Computed values

* CaAg on β-Ga2O3(100): r2SCAN interface energy -3.26 J/m²
* double perovskite Ba<sub>2</sub>ScTaO<sub>6</sub> (space group Fm-3m, #225): HSE06 (remark: without LO-TO splitting) top optical phonon 826 cm⁻¹
* AgGa<sub>4</sub>Al<sub>3</sub> (space group C2/m, #12), (010) facet, 4.3 Å film: HSE12s work function 4.45 eV
* Tl3TbBi2Se6 (space group C2/m): r2SCAN+rVV10 shifted to the HSE06 gap refractive index at long wavelengths 3.47, electronic permittivity 12.0, refractive index at 589 nm 4.56, birefringence at long wavelengths 0.070, birefringence at 589 nm 0.218, onset of direct absorption at 1 per μm 1.87 eV
* La<sub>2</sub>Rh<sub>5</sub>B<sub>4</sub> (space group Fmmm, #69): PBEsol+DMFT at 600 K with a fixed double counting magnetic ions' share of the states at the poorer edge of the gap by DMFT, taken as 0 if there is no gap or a wide band sets it 0.00 %
* yttrium manganite (YMnO<sub>3</sub>) (space group P6<sub>3</sub>cm, #185): SCAN energy of formation -3.06 eV per atom
* SnPtGe (space group F-43m, #216), point defect Bi<sub>Ge</sub>, 1 in 8: SCAN+rVV10 density of states within about 0.4 eV of the Fermi level 0.412 states/eV per atom
* sodium bichromate (Na<sub>2</sub>Cr<sub>2</sub>O<sub>7</sub>) (space group P-1, #2), (001) facet, terminated by Na over NaO, from the bulk band edges: r2SCAN surface ionization energy 6.60 eV
* AgOF (space group P-1, #2), (010) facet, terminated by F over Ag, from the bulk band edges: r2SCAN surface ionization energy 5.91 eV
* KFe(CO3)2 (space group R-3): r2SCAN+U field gradient Vzz (C) 2.99 ×10²¹ V/m², field gradient's asymmetry (C) 0.00, field gradient Vzz (O) 12.5 ×10²¹ V/m², field gradient's asymmetry (O) 0.95, quadrupole coupling size (O) 7.75 MHz, highest NQR line (O) 2.07 MHz
* Ga<sub>7</sub>AlSb<sub>8</sub> (space group F-43m, #216), point defect Sb<sub>Al</sub>: r2SCAN+rVV10 with HSE06 band edges (remark: further charges may be stable) emission width at 300 K (electron capture at charge +2) 0.17 eV
* CoGa (110) [Pm-3m]/IrO<sub>2</sub> (100) [P4<sub>2</sub>/mnm]: r2SCAN+rVV10 work of separation 2.43 J/m², shortest distance across 1.84 Å, contact potential -1.23 eV
* RhPtCu<sub>2</sub> (space group R3m, #160), (11-20) facet, 4.0 Å film: HSE06 density of states within about 0.2 eV of the Fermi level 0.375 states/eV per atom
* Zr<sub>5</sub>Fe<sub>6</sub>Al (space group Immm, #71): r2SCAN plasma frequency 3.66 eV, rms Fermi velocity 3.25 ×10⁵ m/s, resistivity times mean free path 13.2 ×10⁻¹⁶ Ω m², lowest plasma frequency 3.34 eV, highest plasma frequency 4.13 eV, resistivity times mean free path along best axis 10.6 ×10⁻¹⁶ Ω m²
* Mo<sub>2</sub>O (space group I4<sub>1</sub>/amd, #141): G0W0 from r2SCAN lifetime of electrons at 2 eV by G0W0 3.9 fs, inelastic mean free path of electrons at 2 eV by G0W0 1.1 nm, inelastic mean free path of electrons at 5 eV by G0W0 0.6 nm, lifetime of holes at 2 eV by G0W0 5.0 fs, inelastic mean free path of holes at 2 eV by G0W0 2.1 nm
* C<sub>26</sub>H<sub>32</sub>N<sub>2</sub> (space group P-1, #2): r2SCAN+rVV10 bulk over shear modulus 2.33, longitudinal sound speed 4.03 km/s, transverse sound speed 2.11 km/s, mean sound speed 2.36 km/s, Debye temperature 348 K, minimum lattice thermal conductivity 1.1 W/(m K)
* chalcopyrite MgSiN2 (space group I-42d), at 10 GPa: r2SCAN change in volume -4.742 %
* pyroxmangite (manganese metasilicate): r2SCAN+U elastic constant (C11) 169 GPa, elastic constant (C12) 77.9 GPa, elastic constant (C13) 54.8 GPa, elastic constant (C22) 174 GPa, elastic constant (C23) 67.8 GPa, elastic constant (C33) 172 GPa
* Rb<sub>3</sub>NI (space group P-1, #2): r2SCAN+rVV10 volume 53.2 Å³ per atom
* Sc<sub>2</sub>NiGeSi (space group C2/m, #12): HSE06 calculated band gap 0.00 eV
* Cu<sub>2</sub>CrS<sub>4</sub> (space group I-42m, #121): r2SCAN and r2SCAN+rVV10 highest polar longitudinal frequency 487 cm-1
* GdZrAu2Ga2 (space group P-6m2): r2SCAN net moment 1.29 μB per atom
* MgCd<sub>4</sub>TeS<sub>4</sub> (space group Imm2, #44): PBEsol hole mass (harmonic mean over directions) 0.366 m_e, highest zone-centre vibration of the computed cell 351.2 cm⁻¹, energy of mixing from MgCd4Te5 and MgCd4S5 in the Imm2 structure 35.73 meV/atom
* La<sub>3</sub>SbO<sub>7</sub> (space group Cmcm, #63): r2SCAN percent change of axes for 1 percent of volume (a) 0.13, percent change of axes for 1 percent of volume (b) 0.53, percent change of axes for 1 percent of volume (c) 0.34